Calculated properties

Calculations on Zn2AlCr3S8 in R-3m with r2SCAN yield a root mean square atomic displacement (S, ∥ c, 298 K) of 0.076 Å and a u_rms,⊥c(S, 298 K) of 0.076 Å.

With r2SCAN+rVV10, we obtain for C10H11N3O3 in Cc a G of 7.6 GPa, a modulus of elasticity of 19.5 GPa, a Poisson's ratio of 0.29, a calculated density of 1.54 g/cm3, a bulk modulus (K) of 12.8 GPa and a universal anisotropy factor A_U of 2.6.

Calculations on the (20-1) surface of C6H2Cl3OTl in C2/c (ending in HCl (out of TlHOCl) over C, C, Cl (out of HCl), C, C, H (out of HCl), C, C, TlO (out of TlHOCl) and Cl) with r2SCAN+rVV10 yield an E_surf of 0.18 J/m².

Calculations on BaBiBO4 in P2_1/m with r2SCAN yield a r.m.s. amplitude of vibration of barium parallel to the a axis at 298 K of 0.099 Å, an rms displacement of Ba along the b axis at 298 K of 0.090 Å, a root mean square atomic displacement (Ba, ∥ c, 298 K) of 0.095 Å, a r.m.s. amplitude of vibration of bismuth parallel to the a axis at 298 K of 0.096 Å, an rms displacement of Bi along the b axis at 298 K of 0.115 Å and a root mean square atomic displacement (Bi, ∥ c, 298 K) of 0.084 Å.

With r2SCAN shifted to the HSE06 gap + SOC, we obtain for Cs2Pb3 in C2/c a direct contribution to the absorption coefficient at 589 nm of 35 per μm and an ideal solar cell efficiency for a 0.5 μm thick absorber with direct absorption only of 1.0 %.

Calculations on Sn at the Zn position in zincite (ZnO) with HSE06 yield a total magnetisation (charge state +2) of 0 Bohr magnetons and a total magnetisation (charge state +1) of 1 Bohr magnetons.

With HSE06 + SOC, we obtain for n-type carriers in rock-salt LaN in Fm-3m a thermoelectric power at room temperature and a carrier density of 1e+18 cm⁻³ of -448 μV K⁻¹, a thermoelectric power at room temperature and a carrier density of 1e+19 cm⁻³ of -254 μV K⁻¹, a thermoelectric power at room temperature and a carrier density of 1e+20 cm⁻³ of -94 μV K⁻¹ and a thermoelectric power at room temperature and a carrier density of 1e+21 cm⁻³ of -25 μV K⁻¹.

Calculations on Ba6Ca2Ru3TaO18 in Cm with r2SCAN yield a formation energy relative to the convex hull of 10 meV/atom, an E_coh per atom of 5.75 eV atom⁻¹, a calculated density of 6.21 g/cm3 and a DFT+SOC formation energy of -2.609 eV atom⁻¹.

With r2SCAN+rVV10, we obtain for SrAg2SnSe2S2 in C2 a principal EFG component V_zz at the Se site of 25.7 ×10²¹ V/m², an asymmetry parameter of the electric field gradient at Se of 0.64, a principal EFG component V_zz at the S site of 11.1 ×10²¹ V/m², an asymmetry parameter of the electric field gradient at S of 0.66, a S quadrupolar coupling magnitude of 18.7 MHz and a maximum sulfur nuclear quadrupole resonance (NQR) frequency of 9.99 MHz.

With r2SCAN+U, we obtain for inverse spinel NiMn2O4 in Imma (T = 300 K) a cubic anharmonicity of the forces at classical thermal amplitudes as a percentage of the harmonic term of 16, a 100 × τ_4ph⁻¹/τ_total⁻¹ for heat-carrying modes of 3 and a wave-like tunneling share of κ_L in percent of 2.

Calculations on Cr2V2OF6 in Fd-3m with r2SCAN+U yield a principal EFG component V_zz at the Cr site of 6.95 ×10²¹ V/m², an asymmetry parameter of the electric field gradient at Cr of 0.04, a Cr quadrupolar coupling magnitude of 25.2 MHz, a maximum chromium nuclear quadrupole resonance (NQR) frequency of 12.6 MHz, a principal EFG component V_zz at the V site of 2.78 ×10²¹ V/m² and an asymmetry parameter of the electric field gradient at V of 0.00.

Calculations on Ta5GaSi2 in I4/mcm with r2SCAN yield an interband ε_2 at 3 eV of 15 and an interband ε_2 at 5 eV of 12.